formula	space group	functional	remark	magnetic moment [μB per formula unit]
Na3Ca2TcO6	C2/m	DFT-r2SCAN	-	2.00
sodium chromium selenide NaCrSe₂	R-3m	DFT-r2SCAN	-	3.0
lanthanum aluminum tungsten oxide LaAlWO₆	P312	DFT-HSE06	-	0.00
Mn-Co compound MnCo₇	P-6m2	TM	-	11.62
CoCr3S6	R3	DFT-r2SCAN	-	9.0
iron silicide Fe₁₀Si	C2/m	DFT-PBEsol	-	20.03
titanium niobium oxide TiNb₃O₄	I4/mmm	DFT-r2SCAN	-	0.00
Hf-Ti-Nb-Mo compound HfTi₂Nb₄Mo	C2/m	DFT-r2SCAN	-	0.00
AcW₂Si₂C	P4/mmm	DFT-r2SCAN	-	0.00
strontium iron oxide Sr₃FeO	Pm-3m	N12	another spin order may be lower	1.97
silver barium tungsten oxide AgBa₂WO₆	C2/m	DFT-r2SCAN	-	0.00
cesium indium sulfide CsIn₄S₅	C2/m	DFT-r2SCAN	-	0.00
lanthanum zinc silicide La₃Zn₃Si	Imm2	DFT-r2SCAN	-	0.00
lithium manganese copper germanide LiMnCuGe₂	P4/nmm	DFT-r2SCAN	-	0.00
Rb2I4O11	P1	DFT-HSE06	-	0.00
Lu6Fe7Cu16	Fm-3m	DFT-PBE	another spin order may be lower	15.57
CaHfPt2	P4/mmm	DFT-r2SCAN	-	0.00
Ag₂InBSe₄	I-4	r²SCANh	-	0.00
Ca2TiReO6	P21/m	DFT-r2SCAN	-	0.00
barium scandium ruthenium germanide BaSc₂RuGe	P4/nmm	DFT-r2SCAN	-	0.00
gamma-Ni₃₁Si₁₂	-	DFT-HSE06	-	0.00
nickel platinum germanide Ni₁₂PtGe₃	P4/mmm	DFT-r2SCAN	-	4.03
calcium scandium germanide Ca₂Sc₃Ge₄	Pnma	DFT-r2SCAN	-	0.00
Mn-Fe-Co-Ni compound MnFe₂Co₈Ni	Cmm2	DFT-PBEsol	doubtful; another spin order may be lower	13.44
Na4AuGa	I4/mcm	r²SCAN+rVV10	-	0.00
Ce-Pd-Zn compound CePd₂Zn₃	P6/mmm	DFT-PBEsol	-	0.95
Ti-Hg compound TiHg₂	I4/mmm	DFT-r2SCAN	-	0.00
Ta-Cr-Mn-Fe compound Ta₂CrMn₂Fe	C2/m	DFT-PBEsol	another spin order may be lower	2.30
Mn₄CN	Fdd2	DFT-r2SCAN	another spin order may be lower	10.47
tantalum niobium oxide TaNb₂O₆	P4₂/mnm	DFT-r2SCAN	-	0.00
W-Mo-Co compound WMo₂Co₂	I4mm	DFT-PBEsol	another spin order may be lower	1.56
gamma-sodium metaaluminate	-	DFT-r2SCAN	-	0.00